Calculations on IrAsTe (Pmn21) with vdW-DF2 yield a unit cell volume of 140.4 Å³ and a number of atoms in the cell of 6.
Calculations on Mg₅CdS₆ (#146) with r²SCANh yield a unit cell volume (hexagonal axes, 36 atoms) of 829.4 Å³.
Calculations on RuNi₂Ga₃ (#123) with MACE-MPA-0 (machine-learned potential) yield a unit cell volume (Z = 1) of 77.79 Å³ and a volume per atom of 12.96 Å³.
With PET-OMat-S (machine-learned potential), we obtain for ordered AlTe₀.₅S₀.₅ (#69) a unit cell volume of 817.0 Å³ and a number of atoms in the cell of 32.
Calculations on Rb₅Ce₂GdS₈ (#12) with r²SCAN+rVV10 yield a unit cell volume of 2818 Å³ and a number of formula units Z of 6.
With r²SCAN+rVV10, we obtain for HoYO₂Br₂ (#85) a unit cell volume of 1301 Å³ and a number of formula units Z of 10.
With DFT (r2SCAN), we obtain for Mo2Cr3B2 (C2/m) a unit cell volume of 153.6 Å³ and a number of atoms in the cell of 14.
Calculations on KNdTe₂ (#166) with r²SCAN+rVV10 yield a unit cell volume (hexagonal axes, 12 atoms) of 442.7 Å³.
With hybrid DFT (HSE06), we obtain for Ba2SmSbO6 (Fm-3m) a unit cell volume of 618.4 Å³ and a number of atoms in the cell of 40.
Calculations on W₂Nb₂Ge₃Si₅ (#99) with hybrid DFT (HSE06) yield a unit cell volume of 173.8 Å³, a number of formula units Z of 1 and a volume per atom of 14.49 Å³.
Calculations on YZrPd6 (P63/mmc) with DFT (r2SCAN) yield a unit cell volume of 265.1 Å³ and a number of atoms in the cell of 16.
With HSEsol+SOC, we obtain for La₃RhS₂ (#139) a unit cell volume of 300.7 Å³ and a number of formula units Z of 2.